crystal; space group; system; expt.; functional; remark; result
stannite Cu2CdSnSe4; I-42m; Mg on Cu's site; -; HSE; further charges may be stable; "(+/0) defect level above the top of the valence band 0.61 eV; (+/0) defect level below the bottom of the conduction band 0.00 eV"
Ti2BiAs3; #42; -; -; BEEF-vdW; -; DOS near EF (about ±0.4 eV) 0.377 states/eV per atom
RbSnMoF6; #74; -; -; HSE; -; calculated smallest direct gap 3.16 eV
Ag3Zn12Al; #123; -; -; r²SCAN; -; "orbital-resolved DOS at EF for Ag 4d (eV⁻¹ per Ag atom) 0.056; orbital-resolved DOS at EF for Zn 3d (eV⁻¹ per Zn atom) 0.009; orbital-resolved DOS at EF for Al 3p (eV⁻¹ per Al atom) 0.31"
CuScO2; C2/m; -; CuScO2 (phase not stated): optical gap = 3.3 eV; PBE0; -; calculated VBM–CBM gap 4.3 eV
K2Pu2SnS6; C2/m; -; -; r²SCAN+rVV10; -; "density of states effective mass for electrons 0.73 mₑ; conduction-band effective DOS at 300 K 1.6e+19 cm^-3; energy distance to the next-lowest conduction band with the same spin orientation 0.59 eV; separation between Ec↑ and Ec↓ 0.27 eV; hole eff. mass 3.6 mₑ; hole DOS mass mdh 3.8 mₑ"
P41212 SiO2(101) on C2/c Nb2O5(100); -; -; -; r²SCAN+rVV10; -; shortest nearest-neighbour distance across the interface 1.63 angstrom
NaTa3O8; #72; oxygen self-interstitial (O_i), in the growth that favours it most; -; r²SCAN with HSE06 band edges; -; "formation energy (charge +3, Fermi level at VBM) 0.21 eV; formation energy (charge +2, Fermi level at VBM) 0.74 eV; formation energy (charge +1, Fermi level at VBM) 1.79 eV; formation energy (charge 0, Fermi level at VBM) 2.60 eV; formation energy (charge -1, Fermi level at VBM) 6.28 eV; formation energy (charge -2, Fermi level at VBM) 8.30 eV"
Ba2Pd5Si4; #69; -; -; r²SCAN; -; "unscreened free-electron (Drude) plasma energy 4.05 eV; smallest principal value of unscreened ħω_p 3.67 eV; lowest plasmon energy 11.94 eV; −Re(ε)/Im(ε) at a wavelength of 633 nm 0.30; solar absorptivity of the opaque material 43 %; T_vis of a 10 nm film 46 %"
orthorhombic Cu3AsS4; -; -; -; MACE-MPA-0 (machine-learned potential); without LO-TO splitting; highest Γ-point phonon frequency 295 cm⁻¹
NiTi(PO4)2; #11; -; -; r²SCAN+U; -; "density 3.59 g/cm3; energy relative to competing phases 32 meV atom⁻¹"
PtSeSO8; Cm; -0.8% biaxial strain in the (010) plane; -; r²SCAN+D3(BJ); -; minimum optical phonon frequency ω_min at the Γ point (imaginary modes negative) 69.45 cm⁻¹
FeCuN; P4/nmm; at 4 GPa; -; HSE; -; minimum optical phonon frequency ω_min at the Γ point (imaginary modes negative) 85.59 cm⁻¹
Mg2AgSn; #11; -; -; r²SCAN; -; density of states at the Fermi energy 0.26 per eV per atom
Mg2Au6Ga; P42/mnm; -; -; r²SCAN; -; density of states at the Fermi energy 0.22 per eV per atom
ScV2Ga4; #139; -; -; r²SCAN; -; "lattice vibrational free energy at 50 K 35 meV atom⁻¹; lattice vibrational free energy at 100 K 32 meV atom⁻¹; lattice vibrational free energy at 200 K 16 meV atom⁻¹; lattice vibrational free energy at 298 K -10 meV atom⁻¹; lattice vibrational free energy at 600 K -133 meV atom⁻¹; lattice vibrational free energy at 1000 K -356 meV atom⁻¹"